Simulation summary

Compound, Symmetry, System, Theory, Longest distance from Ti to its first shell of neighbours [Å], Mean transverse strain [%]
Ti2W5, C2/m, -0.8% uniaxial strain along [010], DFT-r2SCAN, 3.212, 0.252